Calculated properties

With HSE06 hybrid DFT, we obtain for CaLaHfB3N6 (P-1) a theoretical VBM–CBM gap of 3.62 eV.
Calculations on Mg2InCr3S8 (R-3m) (calculated at 600 K) with r2SCAN meta-GGA yield a frequency below which phonons contribute 50% of κ_L in 100 nm grains of 69 cm-1 and a frequency below which phonons contribute 90% of κ_L in 100 nm grains of 207 cm-1.
With DFT (PBEsol), we obtain for NaAgLiRhH6 (F-43m) a bulk modulus of 61 GPa.
With r2SCAN meta-GGA, we obtain for orthorhombic CaTiO3 (Pnma) a hole Fröhlich mass of 4.3 m_0 and an electron effective mass in the Fröhlich model of 1.0 m_0.